DFT results

crystal & symmetry & case & theory & relative coherence contribution to the lattice thermal conductivity at 300 K (BTE, r2SCAN, one element's mass changed) [%] & r2SCAN BTE 4ph share of heat-carrying phonon scattering at T = 300 K with mass substitution on one element [%] & phonon MFP at 50% κ_L accumulation at 300 K from the r2SCAN BTE with the atomic mass of one element modified [nm] & BTE-calculated LTC along the a axis at 300 K using r2SCAN with one element assigned a different mass [W/mK] & b-axis lattice thermal conductivity at 300 K (BTE, r2SCAN) with the atomic mass of one element changed [W/mK] & c-axis lattice thermal conductivity at 300 K from the Boltzmann transport equation in r2SCAN with the atomic mass of one element altered [W/mK] \\
\hline
ScSbPo3 & #160 & temperature: 300, mass of: Po, mass: 127.6 & Boltzmann equation in r2SCAN+rVV10, with Po's mass set to 127.6 & 2.60 & 10.1 & 20.6 & 2.85 & 2.85 & 1.15 \\
9R-barium metasilicate & - & temperature: 300, mass of: O, mass: 1.0 & Boltzmann equation in r2SCAN, with O's mass set to 1 & 2.82 & 5.7 & 95.1 & 7.62 & 7.62 & 12.05 \\
CdGa4Sb4S & R3m & temperature: 300, mass of: S, mass: 79.0 & Boltzmann equation in r2SCAN+rVV10, with S's mass set to 79 & 1.05 & 16.6 & 96.8 & 11.74 & 11.74 & 7.49 \\
BaSr3Zr4O12 & #6 & temperature: 300, mass of: Ba, mass: 87.6 & Boltzmann equation in r2SCAN, with Ba's mass set to 87.6 & 27.93 & 14.3 & 10.0 & 2.74 & 2.40 & 2.68 \\
chalcopyrite zinc silicon nitride & - & temperature: 300, mass of: Si, mass: 65.4 & Boltzmann equation in r2SCAN, with Si's mass set to 65.4 & 0.41 & 3.2 & 336.3 & 57.74 & 57.74 & 65.46 \\